crystal & space group & case & functional & remark & result \\
\hline
cubic K$_4$MgPu$_3$O$_{12}$ & Im$\bar{3}$m & - & HSE06 & - & computed E$_g$ 2.11 eV \\
a-NbO (atomic ratio Nb:O = 28.6:71.4) & - & substitutional C on the O site, site-to-site average & r2SCAN & the same calculation in HSE06 failed its lab check; a learned potential made the glass & (2−/+) CTL above the VBM 2.73 eV \\
rhombohedral LaHCl$_2$ & R3m & two-dimensional (2D) nanosheet, 2 ML & rVV10 & doubtful & surface electron affinity χ 3.67 eV \\
monoclinic CeAsO$_3$ & P2$_1$/c & - & r²SCAN+U & - & compression modulus 94 GPa \\